Computed values

CdHgS$_2$ (C2, No. 5); HSE06+D3(BJ); unit-cell volume: 514.8 Å³; number of formula units Z: 6
Nb$_2$CSi (R-3m, No. 166); DFT-PBE; unit-cell volume (hexagonal axes, Z = 3): 172.5 Å³
CsCl-type iron monoaluminide; BEEF-vdW; unit-cell volume (Z = 1): 23.84 Å³; volume per atom: 11.92 Å³
LaCoZnGa$_2$ (I-4m2, No. 119); DFT-r2SCAN; unit-cell volume (10 atoms): 188.7 Å³
KAg$_2$SbS$_4$ (I-42m, No. 121); r2SCAN+rVV10; unit-cell volume: 393.6 Å³; number of formula units Z: 2
CoCu$_4$Ag$_4$ (I4/mmm, No. 139); DFT-r2SCAN (remark: not the ground state); unit-cell volume: 256.1 Å³; number of formula units Z: 2
Sc$_4$FeTe (C2/c, No. 15); DFT-r2SCAN; unit-cell volume: 532.2 Å³; number of formula units Z: 4
MnSnF$_4$ (C2, No. 5); r2SCAN+U+rVV10; unit-cell volume: 360.7 Å³; number of atoms in the cell: 24
Ti$_2$RhGa (Pmmm, No. 47); DFT-PBEsol; unit-cell volume: 58.83 Å³; number of atoms in the cell: 4
cesium hexaiodotellurate (Cs$_2$TeI$_6$) (Fm-3m, No. 225); r2SCAN+rVV10; unit-cell volume: 1595 Å³; number of atoms in the cell: 36
TiNbPt$_6$ (P4/mmm, No. 123); DFT-r2SCAN; unit-cell volume (Z = 1): 123.1 Å³
Li2CuAlN2 (Pmn21); revPBE; unit-cell volume (12 atoms): 119.3 Å³; volume per atom: 9.938 Å³
L10 PtHg; B3LYP; unit-cell volume: 37.44 Å³; number of formula units Z: 1
BaGa$_2$(P$_2$O$_7$)$_2$ (P-1, No. 2); DFT-r2SCAN; unit-cell volume: 274.3 Å³; number of atoms in the cell: 21; volume per atom: 13.06 Å³
In5GaSe6 (Cm); PBE+D3(BJ); unit-cell volume: 683.5 Å³; number of formula units Z: 2; volume per atom: 28.48 Å³
NiCu$_5$ (C2/m, No. 12); DFT-r2SCAN; unit-cell volume: 135.2 Å³; number of formula units Z: 2